Q: What does r2SCAN shifted to the HSE06 gap give for tetragonal BiLi₃O₄ (P4₂/mnm)?
A: The refractive index for 589 nm light polarised normal to the c axis is 2.19 and the real part of the refractive index for E ∥ c at 589 nm is 2.15.

Task: estimate the r2SCAN shifted to the HSE06 gap result for trigonal Ag₆F₁₄Zn₃ (P3).
Answer: refractive index for 589 nm light polarised normal to the c axis 0.41 and real part of the refractive index for E ∥ c at 589 nm 1.63

Q: What does r2SCAN+U shifted to the HSE06 gap give for monoclinic CrGaLiO₄ (C2/c)?
A: The refractive index (589 nm, 55° from c) is 2.16, the n(589 nm) at 11° from the a axis is 2.49 and the index of refraction for b-polarized light (589 nm) is 2.51.

Q: What does r2SCAN+rVV10 shifted to the HSE06 gap give for triclinic Br₂NiS₆ (P1̄)?
A: The n(589 nm) at 9° from the a axis is 2.27, the RI (λ = 589 nm, close to the ac-plane normal) is 2.66 and the real part of the refractive index for E ∥ c at 589 nm is 2.96.

Task: estimate the r2SCAN+rVV10 shifted to the HSE06 gap result for orthorhombic As₃Ge₃K₂ (Pnnm).
Answer: refractive index n_a at 589 nm 3.86, index of refraction for b-polarized light (589 nm) 3.28 and real part of the refractive index for E ∥ c at 589 nm 3.76

Task: estimate the r2SCAN+U shifted to the HSE06 gap result for tetragonal FeMg₃₀NiO₃₂ (P4/mmm).
Answer: refractive index for 589 nm light polarised normal to the c axis 1.75 and real part of the refractive index for E ∥ c at 589 nm 1.76

Q: What does r2SCAN+rVV10 shifted to the HSE06 gap give for Sr6AsN2Cl3 (C2/m)?
A: The refractive index along c* at a wavelength of 589 nm is 2.28, the index of refraction for b-polarized light (589 nm) is 2.35 and the refractive index n_a at 589 nm is 2.35.

Task: estimate the r2SCAN+rVV10 shifted to the HSE06 gap result for tetragonal Br₅ClGeRb₂ (I4mm).
Answer: refractive index for 589 nm light polarised normal to the c axis 2.04 and real part of the refractive index for E ∥ c at 589 nm 2.01

Q: What does r2SCAN+rVV10 shifted to the HSE06 gap give for triclinic C₁₂H₁₁ClO₄S (P1̄)?
A: The n (λ = 589 nm, E at 53° to b) is 1.59, the refractive index (589 nm, 30° from c) is 1.81 and the n(589 nm) at 25° from the a axis is 1.95.

Task: estimate the r2SCAN+rVV10 shifted to the HSE06 gap result for monoclinic ordered Ba₀.₂₅Sr₀.₇₅ZrSe₃ (Pm).
Answer: refractive index n_a at 589 nm 3.21, real part of the refractive index for E ∥ c at 589 nm 3.28 and index of refraction for b-polarized light (589 nm) 3.83

Q: What does r2SCAN shifted to the HSE06 gap give for Cs2ZnSiO4 (Cmc21)?
A: The refractive index n_a at 589 nm is 1.71, the index of refraction for b-polarized light (589 nm) is 1.70 and the real part of the refractive index for E ∥ c at 589 nm is 1.71.

Task: estimate the r2SCAN shifted to the HSE06 gap result for triclinic B₆O₁₆Pb₃Si₂ (P1̄).
Answer: n (λ = 589 nm, E at 14° to b) 1.88, refractive index (589 nm, 46° from c) 1.90 and n(589 nm) at 29° from the a axis 1.91

Q: What does r2SCAN+rVV10 shifted to the HSE06 gap give for trigonal Cl₆LiOsTl (P3̄1c)?
A: The refractive index for 589 nm light polarised normal to the c axis is 1.99 and the real part of the refractive index for E ∥ c at 589 nm is 2.48.

Q: What does r2SCAN shifted to the HSE06 gap give for monoclinic Se₄TiV₂ (C2/m)?
A: The n(589 nm) at 53° from the a axis is 2.33, the index of refraction for b-polarized light (589 nm) is 2.97 and the refractive index (589 nm, 24° from c) is 3.33.

Q: What does r2SCAN+rVV10 shifted to the HSE06 gap give for orthorhombic Br₂DyErSe₂ (Pmm2)?
A: The refractive index n_a at 589 nm is 2.33, the index of refraction for b-polarized light (589 nm) is 2.47 and the real part of the refractive index for E ∥ c at 589 nm is 2.22.

Q: What does r2SCAN+rVV10 shifted to the HSE06 gap give for rhombohedral Cl₆CsP (R3̄m)?
A: The refractive index for 589 nm light polarised normal to the c axis is 1.80 and the real part of the refractive index for E ∥ c at 589 nm is 1.82.

Task: estimate the r2SCAN shifted to the HSE06 gap result for monoclinic B₂BaBe₂O₆ (C2/c).
Answer: refractive index n_a at 589 nm 1.65, index of refraction for b-polarized light (589 nm) 1.69 and refractive index along c* at a wavelength of 589 nm 1.70

Q: What does r2SCAN shifted to the HSE06 gap give for rhombohedral B₄Ga₃LaO₁₂ (R32)?
A: The refractive index for 589 nm light polarised normal to the c axis is 1.82 and the real part of the refractive index for E ∥ c at 589 nm is 1.75.

Task: estimate the r2SCAN+rVV10 shifted to the HSE06 gap result for trigonal Cl₆PdZn (P3̄1c).
Answer: refractive index for 589 nm light polarised normal to the c axis 2.59 and real part of the refractive index for E ∥ c at 589 nm 2.52

Q: What does r2SCAN shifted to the HSE06 gap give for triclinic Ag₂BaF₈Ga (P1̄)?
A: The refractive index (589 nm, 15° from c) is 1.06, the n(589 nm) at 21° from the a axis is 1.55 and the n (λ = 589 nm, E at 22° to b) is 1.63.

Q: What does r2SCAN shifted to the HSE06 gap give for Y3RhO6 (R-3)?
A: The refractive index for 589 nm light polarised normal to the c axis is 2.09 and the real part of the refractive index for E ∥ c at 589 nm is 2.04.

Q: What does r2SCAN shifted to the HSE06 gap give for rhombohedral Ge₃Na₄O₁₂Zr₂ (R3̄c)?
A: The refractive index for 589 nm light polarised normal to the c axis is 1.76 and the real part of the refractive index for E ∥ c at 589 nm is 1.73.

Task: estimate the r2SCAN+U shifted to the HSE06 gap result for monoclinic CMnNa₂O₇Si (P2₁/m).
Answer: n(589 nm) at 12° from the a axis 1.79, index of refraction for b-polarized light (589 nm) 1.83 and refractive index (589 nm, 10° from c) 1.97

Q: What does r2SCAN shifted to the HSE06 gap give for Cs4Zn2PbSn (Amm2)?
A: The refractive index n_a at 589 nm is 3.23, the index of refraction for b-polarized light (589 nm) is 2.83 and the real part of the refractive index for E ∥ c at 589 nm is 3.87.